Simulation summary

Crystal  Space group  Method  Result
Cr1 Fe4 Ti5  P4/mmm, no. 123  DFT (r2SCAN)  magnetisation 0.13 T; spin polarisation at Fermi level -52 %
Ag1 Cl6 Li1 Rh1  P-31c, no. 163  DFT (r2SCAN)  magnetisation 0.061 T; spin polarisation at Fermi level -67 %
Ga1 Mn2 Ti5  I4/mmm, no. 139  DFT (r2SCAN)  magnetisation 0.35 T; spin polarisation at Fermi level 67 %
Ir3 Ni1  I4/mmm, no. 139  DFT (r2SCAN)  magnetisation 0.27 T; spin polarisation at Fermi level -19 %
Cl6 In1 Mg1 U1  P-31c, no. 163  r²SCAN+U  magnetisation 0.12 T
Mo1 O6 V2  P42/mnm, no. 136  r²SCAN+U  magnetisation 0.50 T; spin polarisation at Fermi level 100 %
Ti2AuAl3  R-3m  DFT (r2SCAN)  magnetisation 0.19 T; spin polarisation at Fermi level -40 %
Fe15 Ti2 Y2  R-3m, no. 166  DFT (r2SCAN)  magnetisation 1.45 T; spin polarisation at Fermi level -20 %
C3 Ru1 Sc3  Cmcm, no. 63  DFT (r2SCAN)  magnetisation 0.041 T; spin polarisation at Fermi level 3 %
Ce1 Cs3 Se6 Y2  C2/m, no. 12  r²SCAN+rVV10  magnetisation 0.029 T
Co1 Mn2 Ti1  F-43m, no. 216  DFT (r2SCAN)  magnetisation 0.22 T; spin polarisation at Fermi level -99 %
Co4 Sr1 Zn8  I4/mmm, no. 139  DFT (r2SCAN)  magnetisation 0.34 T; spin polarisation at Fermi level 7 %
BaLa3Mn4O12  Im-3m  r²SCAN+U  magnetisation 0.73 T; spin polarisation at Fermi level 100 %
Cl8 Li2 Pu1 Sr1  P2/m, no. 10  r²SCAN+rVV10  magnetisation 0.15 T
C3 S1 Sc6  P21/m, no. 11  DFT (r2SCAN)  magnetisation 0.060 T; spin polarisation at Fermi level -12 %
Cl6 K1 Nb1 Tl1  P-31c, no. 163  r²SCAN+rVV10  magnetisation 0.043 T
Np1 Pu2 S6 Tl2  C2/m, no. 12  r²SCAN+rVV10  magnetisation 0.48 T
Cl7 Cs2 Pu2  Cmmm, no. 65  r²SCAN+U  magnetisation 0.34 T; spin polarisation at Fermi level 100 %
Co1 Mn1 Ni1 Si1  F-43m, no. 216  DFT (r2SCAN)  magnetisation 1.50 T; spin polarisation at Fermi level -7 %
Zr2PtAuAl2  P-6m2  DFT (r2SCAN)  magnetisation 0.12 T; spin polarisation at Fermi level -4 %
Ag1 Pd9 Pt2  P4/mmm, no. 123  DFT (r2SCAN)  magnetisation 0.23 T; spin polarisation at Fermi level -36 %
Bi3 O11 Ru3  Pn-3, no. 201  DFT (r2SCAN)  magnetisation 0.037 T; spin polarisation at Fermi level -41 %
B2 Ce3 N3 Ni2  I4/mmm, no. 139  DFT (r2SCAN)  magnetisation 0.16 T; spin polarisation at Fermi level 10 %
As2 Bi2 Mn1 Pd7  I4/mmm, no. 139  DFT (r2SCAN)  magnetisation 0.22 T; spin polarisation at Fermi level 7 %